Calculated properties

When MgMn3Rh3P4 (space group P-6m2) is calculated with r2SCAN meta-GGA, the C11 is 265 GPa, the C12 is 93.9 GPa, the C13 is 92.6 GPa, the C33 is 201 GPa and the C44 is 65.8 GPa.